Computed values

According to r2SCAN, Y4Ir7Sn6 intermetallic (Im-3m, cubic) has a DOS at E_F with SOC of 0.35 per eV per atom.

At the r2SCAN level, TiNbRhIr (I-4m2) shows a DOS at E_F with SOC of 0.90 per eV per atom and an E_coh (SOC) of 6.32 eV/atom.